Computed values

tetragonal Au₂MoMg (P4/mmm) was studied in HISS, where its DOS within ~0.2 eV of EF equals 0.391 states/eV per atom and its Fermi velocity averaged over the Fermi surface equals 6.805 10⁵ m/s.
Within MS-B86bl, tetragonal Al₃Ti₂ (P4/m) is found to have a DOS within ~0.2 eV of EF of 0.590 states/eV per atom.
Within PBEsol+SOC, Mn2Fe3 (C2/m) is found to have a DOS within ~0.2 eV of EF of 1.415 states/eV per atom, a largest single-site spin moment (m_max) of 2.021 Bohr magnetons and a largest magnitude of the atomic orbital moment μL of 0.043 Bohr magnetons.
Within AM05, orthorhombic CrHf₂N₃ (Immm) (+0.75% biaxial strain in the (001) plane) is found to have a DOS within ~0.2 eV of EF of 0.309 states/eV per atom, a spin polarisation of the electronic states near the Fermi level of -21.66 % and a largest single-site spin moment (m_max) of 2.420 Bohr magnetons.